Simulation summary

crystal	space group	system	functional	result
Ba$_{2}$Hf$_{3}$O$_{8}$	C2/m, No. 12	p-type transport	HSE06 + SOC	highest power factor over relaxation time (300 K) 23 ×10¹⁰ W/(m K² s); highest power factor over relaxation time (600 K) 31 ×10¹⁰ W/(m K² s); highest power factor over relaxation time (900 K) 31 ×10¹⁰ W/(m K² s)
ZnGeSe$_{2}$	P3m1, No. 156	electrons as charge carriers	r²SCAN + SOC	highest power factor over relaxation time (with a coefficient of at least 100 microvolt per K, 300 K) 13 ×10¹⁰ W/(m K² s)
ZnP4	P41212	electrons	HSE06 + SOC	highest power factor over relaxation time (300 K) 11 ×10¹⁰ W/(m K² s); highest power factor over relaxation time (600 K) 35 ×10¹⁰ W/(m K² s); highest power factor over relaxation time (900 K) 60 ×10¹⁰ W/(m K² s)
tritin tetraoxide (Sn$_{3}$O$_{4}$)	Pbam, No. 55	electrons as charge carriers	r²SCAN + SOC	highest power factor over relaxation time (300 K) 25 ×10¹⁰ W/(m K² s); highest power factor over relaxation time (600 K) 53 ×10¹⁰ W/(m K² s); highest power factor over relaxation time (900 K) 77 ×10¹⁰ W/(m K² s)